Cr1 Fe2 Pd9 (P4/mmm) by r²SCAN => net magnetic moment μ 0.46 μB per atom
Rb1 Sn1 (I4_1/acd) by r²SCAN => net magnetic moment μ 0.00 μB per atom
Mg2Zn3SeS4 (Cmc21) by r²SCAN => net magnetic moment μ 0.00 μB per atom
Br1 Cl2 Yb1 (C2/m) by r²SCAN+rVV10 => net magnetic moment μ 0.00 μB per atom
Heusler Zr2TiAl by LDA => net magnetic moment μ 0.13 μB per atom
Ta1 V1 Zr2 (R-3m) by HSE06 (remark: not the ground state) => net magnetic moment μ 0.69 μB per atom
Cr1 Ru2 Sn1 (R-3m) by HSE06 => net magnetic moment μ 0.00 μB per atom
Cl12 Rb4 Sb1 Tl1 (P4/mmm) by r²SCAN+rVV10 => net magnetic moment μ 0.00 μB per atom